Calculated properties

vacancy-ordered double perovskite Cs2HfBr6 (Fm-3m) by r²SCAN (remark: without LO-TO splitting) → highest Γ-point phonon frequency 200 cm^-1
L12 MnNi3, +1% axial strain in the [001] direction by MEAM (force field) (remark: without LO-TO splitting) → highest Γ-point phonon frequency 318 cm^-1
SmOsGe3 (I4mm) by PET-OMat-S (machine-learned potential) (remark: without LO-TO splitting) → highest Γ-point phonon frequency 272 cm^-1
intermetallic MnCoPt6Ni (Fmm2) by PET-OMat-S (machine-learned potential) (remark: without LO-TO splitting) → highest Γ-point phonon frequency 261 cm^-1
L12 FePd3, biaxially strained by +4.5% in the (110) plane by PBEsol (remark: without LO-TO splitting) → highest Γ-point phonon frequency 240 cm^-1
CoSb2F8 (C2/m) by r2SCAN+U+rVV10 (remark: has imaginary modes; without LO-TO splitting) → highest Γ-point phonon frequency 587 cm^-1
magnesium indium sulfide (Mg2In2S5) (P-3m1) by r2SCAN+rVV10 (remark: without LO-TO splitting) → highest Γ-point phonon frequency 416 cm^-1
L12 TiPd3 (Pm-3m), +1.5% uniaxial strain along [111] by MEAM (force field) (remark: without LO-TO splitting) → highest Γ-point phonon frequency 261 cm^-1
AsNS2F6 (C2/m), under 1.5 GPa by rVV10 (remark: without LO-TO splitting) → highest Γ-point phonon frequency 1476 cm^-1
potassium hafnium niobium oxide (K2HfNbO6) (Fm-3m) by PBEsol (remark: without LO-TO splitting) → highest Γ-point phonon frequency 847 cm^-1
intermetallic Ni2CuGa (P4/mmm) by PET-OMat-S (machine-learned potential) (remark: without LO-TO splitting) → highest Γ-point phonon frequency 267 cm^-1
manganese titanium sulfide (MnTi2S6) (C2/m) by r2SCAN+rVV10 (remark: has imaginary modes; without LO-TO splitting) → highest Γ-point phonon frequency 380 cm^-1